DFT results

[DFT-r2SCAN] HfRhAl2 in Cmcm: volume of the conventional unit cell (16 atoms) = 264.8 Å³, volume per atom = 16.55 Å³
[DFT-r2SCAN] UFe2Si2 in I4/mmm (remark: doubtful): conventional cell volume (10 atoms) = 145.4 Å³